Within PBE+D3(BJ), P2TeO8 in C2/m is found to have a volume of the conventional unit cell (Z = 4) of 562.2 Å³ and a volume per atom of 12.78 Å³.
Within r²SCAN, Zr2N2O in C2/m is found to have a volume of the conventional unit cell of 280.8 Å³ and a number of atoms in the cell of 20.
Within r2SCAN+rVV10, NaMnSi2O6 in C2/c is found to have a volume of the conventional unit cell (Z = 4) of 420.2 Å³.
KPbP in Imma was studied in DFT-LDA, where its volume of the conventional unit cell equals 315.1 Å³ and its number of formula units Z equals 4.
Within GGA-PBEsol, MnCo3 in R-3m (remark: doubtful) is found to have a volume of the conventional unit cell (hexagonal axes, Z = 9) of 369.0 Å³ and a volume per atom of 10.25 Å³.
Within GGA-PBEsol, Ti2N2O in Cmc21 is found to have a volume of the conventional unit cell of 324.8 Å³ and a number of atoms in the cell of 20.
Nb5N4 in P1 was studied in r²SCAN, where its volume of the conventional unit cell (Z = 3) equals 315.9 Å³.
ZrSn2 in I4/mcm was studied in PET-MAD-S 1.6 (machine-learned potential) (remark: doubtful), where its volume of the conventional unit cell (Z = 4) equals 316.0 Å³ and its volume per atom equals 26.34 Å³.
Pd2AuCu3 in P4/mmm was studied in r²SCAN, where its volume of the conventional unit cell equals 81.67 Å³ and its number of atoms in the cell equals 6.
Within r2SCAN+rVV10, Co2(CN2)3 in C2/m is found to have a volume of the conventional unit cell of 210.3 Å³ and a number of formula units Z of 2.
hexagonal GaP was studied in HSE, where its volume of the conventional unit cell equals 81.68 Å³ and its number of formula units Z equals 2.
Within r2SCAN+rVV10, Ba5H4S2 in R-3m is found to have a volume of the conventional unit cell (hexagonal axes) of 928.6 Å³ and a number of atoms in the cell of 33.